{"compound": "K2UBr2Cl4", "space_group": "C2/m", "method": "r2SCAN+U", "mean energy of the filled bromine 4p states measured from the valence band edge [eV]": -1.65, "3p-projected electron count per Cl site in the occupied bands": 5.4, "mean energy of the filled chlorine 3p states measured from the valence band edge [eV]": -2.54}
{"compound": "LaSc3Te6", "space_group": "P21/m, #11", "method": "r2SCAN+rVV10", "mean energy of the filled tellurium 5s states measured from the valence band edge [eV]": -11.11, "5p-projected electron count per Te site in the occupied bands": 4.6, "mean energy of the filled tellurium 5p states measured from the valence band edge [eV]": -2.71}
{"compound": "CsLiUI6", "space_group": "P-31c, #163", "method": "r2SCAN+U", "mean energy of the filled iodine 5p states measured from the valence band edge [eV]": -1.15}
{"compound": "Fr2AcAgCl6", "space_group": "Fm-3m, #225", "method": "r2SCAN+rVV10", "mean energy of the filled chlorine 3p states measured from the valence band edge [eV]": -2.42}
{"compound": "Na2MnGe2S6", "space_group": "Cc, #9", "method": "r2SCAN", "mean energy of the filled sulfur 3p states measured from the valence band edge [eV]": -2.43}
{"compound": "BaYAgTe2Se", "space_group": "C2/m", "method": "r2SCAN+rVV10", "mean energy of the filled tellurium 5s states measured from the valence band edge [eV]": -10.78, "5p-projected electron count per Te site in the occupied bands": 4.9, "mean energy of the filled tellurium 5p states measured from the valence band edge [eV]": -2.23, "4p-projected electron count per Se site in the occupied bands": 5.0, "mean energy of the filled selenium 4p states measured from the valence band edge [eV]": -2.78}
{"compound": "AgGaTeSe", "space_group": "Cc, #9", "method": "r2SCAN+rVV10", "mean energy of the filled tellurium 5s states measured from the valence band edge [eV]": -11.29, "5p-projected electron count per Te site in the occupied bands": 4.4, "mean energy of the filled tellurium 5p states measured from the valence band edge [eV]": -2.65, "4p-projected electron count per Se site in the occupied bands": 4.6, "mean energy of the filled selenium 4p states measured from the valence band edge [eV]": -3.25}
{"compound": "Tl2H2S", "space_group": "C2/m, #12", "method": "r2SCAN+rVV10", "mean energy of the filled sulfur 3p states measured from the valence band edge [eV]": -1.96}
{"compound": "BaSnP2", "space_group": "C2/c", "method": "r2SCAN+rVV10", "mean energy of the filled phosphorus 3p states measured from the valence band edge [eV]": -1.88}
{"compound": "RbAgPuCl5", "space_group": "C2/c, #15", "method": "r2SCAN+U", "mean energy of the filled plutonium 5f states measured from the valence band edge [eV]": -0.56, "3p-projected electron count per Cl site in the occupied bands": 5.5, "mean energy of the filled chlorine 3p states measured from the valence band edge [eV]": -2.83}
{"compound": "Cs2UCl7", "space_group": "C2/c, #15", "method": "r2SCAN+U", "mean energy of the filled chlorine 3p states measured from the valence band edge [eV]": -1.87}
{"compound": "Ba2GeP2", "space_group": "P21/c, #14", "method": "r2SCAN+rVV10", "mean energy of the filled phosphorus 3p states measured from the valence band edge [eV]": -1.85}
{"compound": "RbLaMgTe3", "space_group": "Cmcm, #63", "method": "r2SCAN+rVV10", "mean energy of the filled tellurium 5s states measured from the valence band edge [eV]": -9.77, "5p-projected electron count per Te site in the occupied bands": 4.9, "mean energy of the filled tellurium 5p states measured from the valence band edge [eV]": -1.34}
{"compound": "KLaGa2I6", "space_group": "R3, #146", "method": "r2SCAN+rVV10", "mean energy of the filled gallium 4s states measured from the valence band edge [eV]": -3.83, "4p-projected electron count per Ga site in the occupied bands": 1.1, "5p-projected electron count per I site in the occupied bands": 5.3, "mean energy of the filled iodine 5p states measured from the valence band edge [eV]": -2.46}
{"compound": "KLuMgTe3", "space_group": "Cmcm, #63", "method": "r2SCAN+rVV10", "mean energy of the filled tellurium 5s states measured from the valence band edge [eV]": -10.27, "5p-projected electron count per Te site in the occupied bands": 4.9, "mean energy of the filled tellurium 5p states measured from the valence band edge [eV]": -1.80}
{"compound": "Rb2CdSiS4", "space_group": "Fddd, #70", "method": "r2SCAN+rVV10", "mean energy of the filled sulfur 3p states measured from the valence band edge [eV]": -1.92}
{"compound": "Ag5BiS4", "space_group": "Immm, #71", "method": "r2SCAN", "mean energy of the filled sulfur 3p states measured from the valence band edge [eV]": -3.40}
{"compound": "LiBa2GaSe4", "space_group": "P21/m, #11", "method": "r2SCAN+rVV10", "mean energy of the filled selenium 4p states measured from the valence band edge [eV]": -1.73}
{"compound": "Tl2Sc2US6", "space_group": "C2/m", "method": "r2SCAN+rVV10", "mean energy of the filled uranium 5f states measured from the valence band edge [eV]": -0.72, "3p-projected electron count per S site in the occupied bands": 4.6, "mean energy of the filled sulfur 3p states measured from the valence band edge [eV]": -2.91}
{"compound": "Cu2MgSiSe2S2", "space_group": "C2, #5", "method": "r2SCAN", "mean energy of the filled sulfur 3p states measured from the valence band edge [eV]": -4.27}
{"compound": "Ag2Cr3TaS8", "space_group": "P2/m, #10", "method": "r2SCAN", "mean energy of the filled sulfur 3p states measured from the valence band edge [eV]": -3.22}
{"compound": "BaIn2P2", "space_group": "P2/m, #10", "method": "r2SCAN+rVV10", "mean energy of the filled phosphorus 3p states measured from the valence band edge [eV]": -2.59}
{"compound": "RbYTe2", "space_group": "P63/mmc, #194", "method": "r2SCAN+rVV10", "mean energy of the filled tellurium 5p states measured from the valence band edge [eV]": -1.63}
{"compound": "MgGa2Te3Se", "space_group": "P1, #1", "method": "r2SCAN+rVV10", "mean energy of the filled tellurium 5p states measured from the valence band edge [eV]": -1.94, "4p-projected electron count per Se site in the occupied bands": 4.7, "mean energy of the filled selenium 4p states measured from the valence band edge [eV]": -2.50}